Nb2RuPtSn2 in I-42d / DFT (r2SCAN) / second-order elastic constant C11 260 GPa / second-order elastic constant C12 129 GPa / second-order elastic constant C13 128 GPa / second-order elastic constant C33 262 GPa / second-order elastic constant C44 73.4 GPa / second-order elastic constant C66 71.2 GPa
MgZn2N2 in P-3m1, nitrogen-on-zinc antisite / hybrid DFT (HSE06) (remark: further charges may be stable) / ε(3+/0) − Ev 0.51 eV / Ec − ε(3+/0) 0.94 eV / ε(0/−) − Ev 0.81 eV / Ec − ε(0/−) 0.64 eV / ε(−/2−) − Ev 1.38 eV / Ec − ε(−/2−) 0.07 eV
V5O12 in C2 / hybrid DFT (HSE06) / calculated VBM–CBM gap 2.00 eV
CdZnS2 in Pmn21 / DFT (r2SCAN) (remark: signs depend on the cell's orientation) / ionic part of the EO coefficient r33 0.73 pm/V / ionic part of the EO coefficient r13 -0.57 pm/V / ionic part of the EO coefficient r23 -0.54 pm/V / ionic part of the EO coefficient r51 -0.48 pm/V / ionic part of the EO coefficient r42 -0.39 pm/V